Calculated properties

Formula; Space group; System; Functional; Remark; Result
CaZnO2; R-3m; -; DFT-HSE06; -; theoretical least direct gap 4.75 eV
ZnGa2Se4; P-42m; Pm on Zn's site, in the growth that favours it most; r2SCAN with HSE06 band edges; -; "formation energy with Fermi level at valence band top (charge +1) 0.53 eV; formation energy with Fermi level at valence band top (charge 0) 2.68 eV; formation energy with Fermi level at valence band top (charge -1) 5.12 eV"
C12H14N2O; P-1; -; r2SCAN+rVV10; -; volume 8.6 Å³/atom
InAlO3; P63/mmc; Sn on In's site, in the growth that favours it most; r2SCAN with HSE06 band edges; further charges may be stable; formation energy with Fermi level in mid gap -0.85 eV
NaMoSbO5; P21/c; (120) facet, outermost layer O, subsurface O, Mo, Na, O, O and SbO, from the bulk band edges; DFT-HSE06; -; surface electron affinity 3.39 eV
Sm2Mo2O7; I41/a; -; DFT-HSE06; 4f levels left out; theoretical band gap 0.89 eV
CuCr3(PO4)4; Pm; -; r2SCAN+U; -; "bulk over shear modulus 1.27; longitudinal sound speed 6.65 km/s; transverse sound speed 4.12 km/s; mean sound speed 4.55 km/s; Debye temperature 615 K; minimum lattice thermal conductivity 1.7 W/(m K)"
Nd2NiIn; Cmcm; (111) surface, no spin; DFT-PBEsol; -; surface energy 0.98 J/m2
C7H5F2NO; P21; at 4 GPa; HSE06+BSE; -; "binding energy of the lowest direct exciton 1.703 eV; refractive index at 589 nm with excitons 1.961"
hexagonal Rb3Bi; P63/mmc; -; r2SCAN with spin–orbit coupling; The undoped crystal's own electrons and holes change the coefficient by 10 μV/K or more up to 10²⁰ per cm³ at 300 K, up to 10²¹ at 600 K and up to 10²¹ at 900 K, and the second set's often at heavier doping and lower temperature too. Those values, of which some even have their sign reversed, hang on the overlap, and on giving electrons and holes the same relaxation time. r2SCAN can close a real gap. HSE06 gives these bands no gap; "undoped Seebeck coefficient (a, 300 K) -54 μV/K; undoped Seebeck coefficient (a, 600 K) -70 μV/K; undoped Seebeck coefficient (a, 900 K) -82 μV/K; undoped Seebeck coefficient (c, 600 K) -69 μV/K; undoped Seebeck coefficient (c, 900 K) -78 μV/K"
BaCr2(P2O7)2; P-1; -; r2SCAN+U; -; "quadrupole coupling size (Cr) 1.94 MHz; highest NQR line (Cr) 1.03 MHz"
KScVO4F; Pna21; -; DFT-r2SCAN; -; net magnetic moment 0.00 μB/atom
Sn3TeSeS; P21/m; hole carriers; HSE06 with spin–orbit coupling; -; "highest power factor over relaxation time (300 K) 8.0 ×10¹⁰ W/(m K² s); highest power factor over relaxation time (600 K) 18 ×10¹⁰ W/(m K² s); highest power factor over relaxation time (900 K) 28 ×10¹⁰ W/(m K² s)"
CmPS3; P21/c; -; r2SCAN+rVV10; -; volume 20.5 Å³/atom
LiPdF4; P21/c; -; DFT-r2SCAN; -; mean spins with what they induce (Pd) 1 μB
Hf2O; Pnnm; -; DFT-r2SCAN; -; resistivity times mean free path along worst axis 39.4 ×10⁻¹⁶ Ω m²
Zr2MoPt; Fm-3m; -; SevenNet-l3i5 (machine-learned potential); -; lowest optical phonon at the zone centre (negative if imaginary) 76.14 cm⁻¹
MgNi4Zn; F-43m; -; DFT-r2SCAN; -; "interband ε2 (3 eV) 8.3; interband ε2 (5 eV) 7.2"
NiPd5Ag2; P2/m; -; DFT-HSE06; -; "density of states within about 0.2 eV of the Fermi level 0.324 states/eV per atom; spin polarisation near the Fermi level -28.51 %; largest spin moment on one atom 1.575 μB"
ZrPtGe; Pnma; -; DFT-r2SCAN; -; "field gradient Vzz (Zr) -3.86 ×10²¹ V/m²; field gradient's asymmetry (Zr) 0.08; quadrupole coupling size (Zr) 16.4 MHz; highest NQR line (Zr) 4.92 MHz; field gradient Vzz (Ge) 5.33 ×10²¹ V/m²; field gradient's asymmetry (Ge) 0.01"
SbTeBr; P3m1; nanosheet, 3 layers; r2SCAN+D3(BJ); -; "mean distance to the nearest neighbour 2.981 Å; height between the outermost atoms 16.80 Å; mean spacing of the layers 6.644 Å"
Ca2In2O5; Ima2; -; DFT-r2SCAN; -; "mean Bader basin volume (Ca) 12.2 Å³; mean Bader basin volume (In) 13.3 Å³; mean Bader basin volume (O) 15.3 Å³"
Sc6As2S; C2/m; (010) facet, 3.7 Å film; DFT-PBEsol; -; density of states within about 0.2 eV of the Fermi level 1.384 states/eV per atom
Ti2WPt; P4/mmm; -; DFT-r2SCAN; -; "absorption of a small sphere in water (400 to 700 nm) 14 μm²/μm³; absorption of a small sphere in water (700 to 1350 nm) 3.3 μm²/μm³"
C2H10Ce2F10N2; C2/c; neutral F vacancy, site 8f at 0.18 0.18 1.0, F-rich; r2SCAN+rVV10; -; formation energy 2.37 eV
Ta(100)/AlGaN2(010) [wurtzite (10-10)] stack; -; -; r2SCAN+rVV10; this method failed a lab check: work of separation; work of separation 3.10 J/m²
K2Mg(CO3)2·4H2O; P21/c; -; r2SCAN+rVV10; -; "electrons per atom (filled shells, O 2p) 5.0; band centre from the valence band top (filled shells, O 2p) -3.27 eV"
Cs3K2AuSb2; R-3m; -; DFT-PBEsol; -; mean electron effective mass 0.20 m_e
SrTi2O5; C2; -; DFT-r2SCAN; -; net magnetic moment 0.00 μB/atom
C6O2F4; P21/c; substitutional Cr on the C site; r2SCAN+rVV10, against HSE06's band edges; -; "defect's donor level, below the conduction-band bottom 1.79 eV; defect's acceptor level, above the valence-band top 2.49 eV; defect's deepest level, from the nearer band edge 0.95 eV"
YRuSi; Pnma; (101) facet, outermost layer Y, subsurface YSi; DFT-r2SCAN; -; work function 2.90 eV
Ca2MgS3; Immm; -; DFT-PBEsol; -; bulk modulus 66 GPa